Simulation summary

At the DFT (r2SCAN) level, AcRh3Sn2 in P6/mmm, hexagonal shows a states at the Fermi level per eV per atom of its element (Ac 6d) of 0.42, a states at the Fermi level per eV per atom of its element (Ac 5f) of 0.042, a states at the Fermi level per eV per atom of its element (Rh 4d) of 0.25, a states at the Fermi level per eV per atom of its element (Sn 5s) of 0.042 and a states at the Fermi level per eV per atom of its element (Sn 5p) of 0.26.

According to r2SCAN+U, O5Ru2V in P2/c, monoclinic has a volume of 10.6 Å³ per atom.

At the DFT (r2SCAN) level, BiGeO5Yb in Pbca, orthorhombic shows an electrons per atom (filled shells, O 2p) of 5.0 and a band centre from the valence band top (filled shells, O 2p) of -2.40 eV.

According to DFT (r2SCAN), BaRuSbO6 in P312 has a mean on site force constant (Ba) of 81 N/m, a mean on site force constant (Ru) of 590 N/m, a mean on site force constant (Sb) of 541 N/m and a mean on site force constant (O) of 215 N/m.

According to hybrid DFT (HSE06), Pd2Zn3 in P-3m1 has a lowest optical phonon at the zone centre (negative if imaginary) of 96.67 cm⁻¹.

At the GFN1-xTB (tight binding) level, B2NP in P-4m2, tetragonal (-2% uniaxial strain along [001]) shows a computed band gap of 2.98 eV.

At the DFT (r2SCAN) level, BaO8V2Zn2 in R-3, rhombohedral shows a field gradient Vzz (Ba) of 1.91 ×10²¹ V/m², a field gradient's asymmetry (Ba) of 0.00, a quadrupole coupling size (Ba) of 10.9 MHz, a highest NQR line (Ba) of 5.44 MHz, a field gradient Vzz (Zn) of -0.38 ×10²¹ V/m² and a field gradient's asymmetry (Zn) of 0.00.

According to DFT (r2SCAN), MgY6Zn5 in Immm, orthorhombic has an elastic constant (C11) of 120 GPa, an elastic constant (C12) of 42.1 GPa, an elastic constant (C13) of 20.8 GPa, an elastic constant (C22) of 89.4 GPa, an elastic constant (C23) of 48.3 GPa and an elastic constant (C33) of 115 GPa.

According to r2SCAN+rVV10, CsRbNaP in P-3m1 has an energy of formation of -0.38 eV per atom.

According to HSE06 with spin–orbit coupling, the In0.5625Ga0.4375As0.625P0.375/In0.625Ga0.375As heterojunction, pseudomorphic on InP(001) has an electron barrier from the first layer into the second of -0.231 eV, a hole barrier from the first layer into the second of -0.132 eV, a computed first layer's gap of 0.899 eV and a computed second layer's gap of 0.536 eV.

According to r2SCAN+rVV10, amorphous Zn68Sn25Al7 oxide (remark: a learned potential made the glass) has a Cahill-Pohl minimum thermal conductivity at 300 K of 0.99 W/(m K), a Cahill-Pohl minimum thermal conductivity at high temperature of 1.1 W/(m K), a longitudinal speed of sound of 5.28 km/s and a transverse speed of sound of 2.68 km/s.

According to r2SCAN+rVV10, AtCl4K5 in R-3m, rhombohedral has an energy of formation of -2.11 eV per atom.